Ru4SiGe in P21/c, 2 + 2 superlattice by HSE06 → theoretical band gap 0.00 eV
Al₂WO₆ in P3̄1m, pressure: 2.5 GPa by HSE06 → theoretical band gap 3.83 eV
Hg₃UTe₂Br₆ in C2/m by HSE06 → theoretical band gap 2.25 eV
NaBi₂SbO₆ in R3 by r²SCAN → theoretical band gap 3.62 eV
SiHBr3 in P63, at 4 GPa by r²SCANh → theoretical band gap 5.51 eV
Ta₂Al₃Ti₂ in R3̄m by rVV10 → theoretical band gap 0.00 eV
Li₂ZnSnSTe₃ in Cm by TASK → theoretical band gap 1.19 eV
Mg₃Cd₂HgTe₆ in Cm by M06-SX → theoretical band gap 1.96 eV
Ru₂CoNi₂Al₃ in R3m by HISS → theoretical band gap 0.00 eV
Li₆Ni₅O₁₀ in P1̄ by r²SCAN+U → theoretical band gap 0.00 eV
Ac3Cu2RuO9 in C2/m by HSE06 → theoretical band gap 0.51 eV
UNiIr₂ in P4/mmm by r²SCAN → theoretical band gap 0.00 eV